[DFT-r2SCAN] ScTaCo2Sb2 [Pmn2_1]: peak electromechanical coupling k² of the shear thickness mode = 1.6 %, highest e_31,f under substrate clamping = 0.58 C/m2, (e_31,f²/ε)_max = 1.5 GPa
[DFT-r2SCAN] CaAu2Si2 [I4/mmm] (remark: doubtful): wavenumber of the lowest-lying optical phonon at the Brillouin zone centre (negative if imaginary) = 45.58 1/cm
[DFT-r2SCAN] La2MgZn [P4/mmm]: K_0 = 40 GPa
[PBEsol+DMFT] Mn2FeGa, (110) film, about 8 Å thick: largest lasting magnetic moment of any d shell in the paramagnetic regime = 3.226 Bohr magnetons, largest equal-time local magnetic moment of any d shell = 3.446 Bohr magnetons
[DFT-HSE06] Ba2UCmO6 [Fm-3m]: maximum magnitude of the sphere-integrated Cm moment = 6.33 Bohr magnetons, maximum absolute local magnetic moment on U (atomic-sphere integration) = 0.90 Bohr magnetons
[r2SCAN+rVV10] ordered Cs0.5K0.5Li2Sb [Pmm2]: V/N = 29.6 Å³/atom
[r2SCAN+rVV10] TiWO5 [P2_12_12_1]: computed electronic band gap = 2.64 eV
[DFT-r2SCAN] TaPt5 [C2/m] (remark: metallic, and in good metals electrons carry most of the heat): Pugh's ratio B/G = 2.79, longitudinal wave velocity = 4.43 km/s, transverse speed of sound = 2.18 km/s, average sound velocity = 2.45 km/s, T_D = 292 K, κ_ph,min = 0.79 W m-1 K-1